Computed values

rhombohedral Fr3Mn2O8 (R-3m, No. 166); r2SCAN+U; ⟨V_Bader⟩(Fr): 37.7 Å3; ⟨V_Bader⟩(Mn): 7.4 Å3; ⟨V_Bader⟩(O): 17.9 Å3
KIO2F2 (Pca21); r2SCAN; ⟨V_Bader⟩(K): 19.9 Å3; ⟨V_Bader⟩(I): 15.7 Å3; ⟨V_Bader⟩(O): 18.0 Å3; ⟨V_Bader⟩(F): 16.6 Å3